According to HSE06+D3, Al6Te2Se3S in P3m1, #156 has a unit cell volume (Z = 1) of 320.8 Å³. At the PET-OMat-S (machine-learned potential) level, GaAl6BN8 in P-4m2, #115 shows a unit cell volume (Z = 1) of 162.2 Å³ and a volume per atom of 10.14 Å³. At the PET-MAD-S 1.6 (machine-learned potential) level, La2Ag4MgCd in P4/mmm shows a unit cell volume of 186.5 Å³ and a number of atoms in the cell of 8. At the DFT-PBEsol level, silicon carbide (SiC) in P-6m2, #187 shows a unit cell volume of 17.91 Å³, a number of atoms in the cell of 2 and a volume per atom of 8.956 Å³.